Within r2SCAN+rVV10, triclinic C₁₆H₁₅NO₂ (P-1, #2) is found to have a convex hull distance ΔE_hull of 187 meV/atom, an atomization energy per atom of 5.09 eV atom⁻¹ and a crystal density of 1.34 g/cm³.

A gadolinium-on-cesium substitution in monoclinic Cs₃Al₂Sb₃ (P2₁/m, #11) (Wyckoff position 2e at (0.96, 0.25, 0.6)) was studied in r2SCAN+rVV10 with HSE06 band edges, where its unpaired electron count excluding 4f shells at charge +2 equals 0.00, its unpaired electron count excluding 4f shells at charge +1 equals 1 and its unpaired electron count excluding 4f shells at charge 0 equals 0.00.

Within DFT-r2SCAN, monoclinic Nb₅Ir (P2/m, #10) is found to have an a of 4.590 Å, a cell length b of 3.277 Å, a cell parameter along the c axis of 7.241 Å, a crystal density of 10.55 g/cm³, an average distance from each atom to its closest neighbor of 2.788 Å and a mean Ir–neighbor distance (8 nearest neighbors) of 2.804 Å.

Within r2SCAN+U, the (10-14) surface of AgCoF3 (R-3c) (ending in F over AgCoF) is found to have a Δz of surface F (positive away from the slab center) of -0.31 Å.

Within DFT (LDA), tetragonal CsKTl₂Pb₂ (P4mm, #99) is found to have an average volume per atom of 36.3 Å³/atom.

Within r2SCAN with HSE06 band edges, a cerium-on-cadmium substitution in monoclinic Cd₂Si₂AsP₃ (C2, #5) is found to have a (+/0) defect level above the top of the valence band of 1.89 eV and a (+/0) defect level below the bottom of the conduction band of 0.02 eV.

A lead-on-titanium substitution (site 1 of 2) in hexagonal Ti₄ZnInO₂ (P-6m2, #187) (1 in every 16 substituted) was studied in PBEsol+DMFT, where its highest long-lived on-site d-electron moment in the paramagnetic (PM) phase equals 0.314 μB and its largest unscreened (instantaneous) d-shell local moment equals 1.649 μB.

Within PET-MAD-S 1.6 (machine-learned potential), Ca2AlSn3Ge4 (Cm) (remark: doubtful: it relaxed to a cell whose proportions differ from the given one's by over 8%) is found to have an aggregate shear-wave velocity VS of 1.510 km/s and a θD from the mean sound velocity of 173.1 K.

Tutton salt Cs₂Mg(SeO₄)₂·6H₂O was studied in DFT-r2SCAN, where its bulk modulus B equals 24 GPa.

Al11O15N (P1) was studied in DFT-r2SCAN (remark: signs depend on the cell's orientation), where its r42 Pockels coefficient equals -0.03 pm/V, its r11 Pockels coefficient equals 0.03 pm/V, its r32 Pockels coefficient equals 0.03 pm/V, its r62 Pockels coefficient equals -0.03 pm/V, its r21 Pockels coefficient equals -0.02 pm/V and its r53 Pockels coefficient equals 0.02 pm/V.

Pnma Sr₂Ge (001) on I4₁/amd TiO₂ (112) was studied in r2SCAN+rVV10, where its W_sep equals 1.07 J m⁻², its d_min (film–substrate) equals 2.41 Å and its interface dipole equals -2.63 eV.

Pnma TiSi(001) on P63/m Sr3GaN3(0001) was studied in r2SCAN+rVV10 with HSE06 band edges (remark: this method failed a lab check: a barrier's change between two metals on one substrate), where its electron Schottky barrier equals -0.51 eV and its hole Schottky barrier equals 1.93 eV.